Calculated properties

[r2SCAN] tetragonal YTaCo4B4 [P4/mmm, No. 123]: reflectance (450 nm) = 48 %, reflectance (550 nm) = 51 %, reflectance (633 nm) = 55 %, reflectance (650 nm) = 55 %
[r2SCAN] tetragonal Y2Pd4AlSi3 [P-4m2, No. 115]: reflectance (450 nm) = 44 %, reflectance (550 nm) = 48 %, reflectance (633 nm) = 52 %, reflectance (650 nm) = 54 %
[r2SCAN] tetragonal YRhIn5 [P4/mmm, No. 123]: reflectance (450 nm) = 60 %, reflectance (550 nm) = 58 %, reflectance (633 nm) = 59 %, reflectance (650 nm) = 60 %
[r2SCAN] orthorhombic Mg5NbIr6 [Immm, No. 71]: reflectance (450 nm) = 52 %, reflectance (550 nm) = 54 %, reflectance (633 nm) = 55 %, reflectance (650 nm) = 54 %
[r2SCAN] Y4TaN5 [I4]: reflectance (450 nm) = 13 %, reflectance (550 nm) = 7 %, reflectance (633 nm) = 38 %, reflectance (650 nm) = 47 %
[r2SCAN+rVV10] La4AsS3 [I4/mmm]: reflectance (450 nm) = 21 %, reflectance (550 nm) = 14 %, reflectance (633 nm) = 11 %, reflectance (650 nm) = 15 %
[r2SCAN] rhombohedral Zr2Zn16Al [R3m, No. 160]: reflectance (450 nm) = 57 %, reflectance (550 nm) = 56 %, reflectance (633 nm) = 57 %, reflectance (650 nm) = 57 %
[r2SCAN] monoclinic Hf4Ni2Ga5 [P2/m, No. 10]: reflectance (450 nm) = 52 %, reflectance (550 nm) = 52 %, reflectance (633 nm) = 52 %, reflectance (650 nm) = 53 %
[r2SCAN] Pd2Pt5Al [Pbam]: reflectance (450 nm) = 65 %, reflectance (550 nm) = 70 %, reflectance (633 nm) = 72 %, reflectance (650 nm) = 72 %
[r2SCAN] Sc4Au3Ga [R-3m]: reflectance (450 nm) = 43 %, reflectance (550 nm) = 41 %, reflectance (633 nm) = 41 %, reflectance (650 nm) = 41 %
[r2SCAN] orthorhombic Ca3Ni3Ga [Cmcm, No. 63]: reflectance (450 nm) = 52 %, reflectance (550 nm) = 52 %, reflectance (633 nm) = 56 %, reflectance (650 nm) = 56 %
[r2SCAN+rVV10] tetragonal AgGe2Te4 [P-42m, No. 111]: reflectance (450 nm) = 31 %, reflectance (550 nm) = 34 %, reflectance (633 nm) = 34 %, reflectance (650 nm) = 33 %